{"formula": "RbCu2SbBr6", "sg": "R-3", "case": "121Sb Mössbauer spectrum", "xc": "r2SCAN+rVV10", "δ(Sb) relative to InSb [mm/s]": -9.58, "nuclear quadrupole coupling constant of antimony [mm/s]": 0.59, "electric field gradient V_zz at Sb [×10²¹ V/m²]": -1.35, "η_Q(Sb)": 0.00}
{"formula": "TiCa2Se4", "sg": "P2/c", "xc": "r2SCAN", "theoretical density [g/cm³]": 4.04, "decomposition energy ΔE_d (compound minus competing phases) [meV/atom]": 66, "energy of cohesion [eV/atom]": 4.53}
{"formula": "P", "sg": "C2/m", "xc": "r2SCAN+rVV10 shifted to the HSE06 gap", "direct absorption edge (α = 1 μm⁻¹) [eV]": 3.84, "theoretical blueshift of the absorption onset from the bandgap [eV]": 0.47, "direct absorption edge (α = 10 μm⁻¹) [eV]": 4.20, "direct optical absorption coefficient α at λ = 589 nm [per μm]": 0.00, "ideal solar conversion efficiency of a 0.5 micron thick PV cell without phonon-assisted absorption [%]": 0.2}
{"formula": "Tl2MnSiTe4", "sg": "I-42m", "xc": "TPSSh", "maximum atom-resolved spin moment [μB]": 4.403}
{"formula": "ordered W0.5Mo0.5O3", "sg": "Amm2", "xc": "r2SCAN + spin-orbit coupling", "spin splitting of the valence band [meV]": 0.00, "conduction-band spin splitting Δ_c [meV]": 2, "k-linear conduction-band spin-splitting coefficient [eV Å]": 0.18}
{"formula": "AuAg2Ge", "sg": "F-43m", "xc": "r2SCAN", "Ag 4d PDOS per atom integrated over occupied states": 9.8, "barycentre of the filled part of the Ag 4d band referenced to the Fermi energy [eV]": -4.95, "Au 5d PDOS per atom integrated over occupied states": 9.7, "barycentre of the filled part of the Au 5d band referenced to the Fermi energy [eV]": -4.72, "Ge 4s PDOS per atom integrated over occupied states": 1.8, "barycentre of the filled part of the Ge 4s band referenced to the Fermi energy [eV]": -8.12}
{"formula": "Sr2BiRuO6", "sg": "C2/m", "xc": "r2SCAN", "density-of-states mass of conduction electrons [m_e]": 0.68, "effective density of states in the conduction band at 300 K [per cm³]": 1.4e+19, "separation between the lowest conduction band and the next one of the same spin [eV]": 0.13, "valence-band hole effective mass [m_e]": 0.54, "density of states effective mass of holes [m_e]": 0.65, "effective density of states at the valence band edge at 300 K [per cm³]": 1.3e+19}
{"formula": "cubic PbS(111) covered by hexagonal Zr(0001)", "xc": "r2SCAN+rVV10", "minimum distance across the interface d_min [Å]": 2.51}